GGA-PBEsol predicts that CaFe2Si2 [I4/mmm] has a magnetic moment per formula unit of 1.4 μB.

GGA-PBE gives Co1 Ge2 Pd1 [Pmm2, no. 25] a magnetic moment per formula unit of 0.29 μB.

r²SCAN gives Co3 Ga3 Zn1 [Pnma, no. 62] a magnetic moment per formula unit of 0.00 μB.

r²SCAN gives Tc3 Ti1 V2 [P4/mmm, no. 123] a magnetic moment per formula unit of 0.00 μB.

r²SCAN gives Sr2NiB6O12 [R-3] (remark: another spin order may be lower) a magnetic moment per formula unit of 2.00 μB.

r²SCAN gives Al1 B1 Ge1 O4 [Pnma, no. 62] a magnetic moment per formula unit of 0.00 μB.

GGA-PBEsol gives MnCu2Ga [P4/mmm] (remark: not the ground state; doubtful: it relaxed to a cell whose proportions differ from the given one's by over 8%) a magnetic moment per formula unit of 2.36 μB.

r²SCAN predicts that Al2 Mo1 O6 [Pbcn, no. 60] has a magnetic moment per formula unit of 0.00 μB.

r²SCAN gives Re1 V3 [Fm3̄m, no. 225] (remark: the magnetic order is undecided) a magnetic moment per formula unit of 0.17 μB.

GGA-PBE predicts that B3 Mo1 Nb1 [Cmcm, no. 63] has a magnetic moment per formula unit of 0.00 μB.

optB88-vdW predicts that LaIrSbO6 [P-31m] (remark: another spin order may be lower) has a magnetic moment per formula unit of 0.95 μB.

r²SCAN gives YMg5Zn14O(OH)20F19 [P1] a magnetic moment per formula unit of 0.00 μB.